DFT results

Crystal; Symmetry; Method; Magnetic moment [μB per formula unit]
PdO2; R-3m; r²SCAN; 0.00